Simulation summary

- HfNbN (P4/nmm): SG4 volume of the conventional unit cell 82.41 Å³, number of atoms in the cell 6
- ScMn<sub>9</sub>Si<sub>6</sub> (Amm2): DFT-r2SCAN volume of the unit cell (32 atoms) 418.2 Å³, volume per atom 13.07 Å³
- Mn<sub>8</sub>Sn (I4/mmm): PET-OMat-S (machine-learned potential) unit cell volume (18 atoms) 213.9 Å³
- W<sub>3</sub>HfSi<sub>5</sub> (Cm): DFT (LDA) cell volume V 260.6 Å³, number of formula units Z 2
- BaSiCl<sub>6</sub> (Fm-3m): DFT-r2SCAN cell volume 1161 Å³, number of atoms in the cell 32
- Zn<sub>3</sub>PdAg (C2/c): r2SCAN+D3(BJ)+SOC unit cell volume (20 atoms) 287.2 Å³
- Y2ScInN4 (P2/c): DFT-r2SCAN cell volume 213.1 Å³, number of formula units Z 2
- ordered Ge<sub>0.375</sub>Si<sub>0.625</sub> (I-42m): DFT-r2SCAN volume of the unit cell (16 atoms) 336.2 Å³, volume per atom 21.02 Å³
- boron carbide (B<sub>13</sub>C<sub>2</sub>): DFT-r2SCAN volume of the unit cell (hexagonal axes) 327.6 Å³, number of formula units Z 3
- gamma-Si<sub>3</sub>N<sub>4</sub>: SCAN volume of the unit cell 460.3 Å³, number of formula units Z 8
- LuNiC<sub>2</sub> (Cm): DFT-r2SCAN conventional cell volume 182.6 Å³, number of atoms in the cell 16
- CaAuIn<sub>3</sub> (I4mm): DFT-r2SCAN cell volume V (Z = 2) 252.3 Å³